Calculated properties

r2SCAN+rVV10 predicts that Tl2BiInI6 in R3 has a magnitude of the In quadrupole coupling constant of 15.3 MHz and a highest In NQR frequency of 2.56 MHz.